* α-copper indium selenide, Cu$_{\mathrm{i}}$: the study of a defect (r²SCAN, against HSE06's band edges) ΔE$_{f}$ of the defect at midgap under optimal growth conditions for its formation 0.98 eV, interstitial E$_{f}$ at E$_{F}$ = E$_{g}$/2 (elemental chemical potential) 0.98 eV